DFT results

1. CHfNTi (P4/mmm, no. 123), (110) surface, film 11.0 angstroms in thickness: BLYP (remark: doubtful: it includes the strain energy of another functional's geometry) surface energy 1.1 J/m2
2. Pb4(CO3)Cl6·H2O (P21/m, no. 11), neutral V_Cl defect, lattice site 2e, (x, y, z) = (0.76, 0.25, 0.1), at the Cl-rich chemical potential: r²SCAN+rVV10 formation energy 3.4 eV
3. MgO6OsYb2 (R-3, no. 148): r2SCAN meta-GGA sizes of spin moments (with spin-orbit coupling, Yb) 0.48 μB, sizes of spin moments (with spin-orbit coupling, Os) 1.22 μB
4. NiO6RuSr2 (Fm-3m, no. 225): r²SCAN+U colour CIELAB (L*) 66, colour CIELAB (a*) -5, colour CIELAB (b*) -4, colour CIELAB (C*) 7